Simulation summary

YMoO3 [Pnma] was studied in r2SCAN+U, where its J$_{s}$ equals 0.00 T and its min(E$_{non}$-FM) − E$_{FM}$ equals -59 meV per magnetic atom.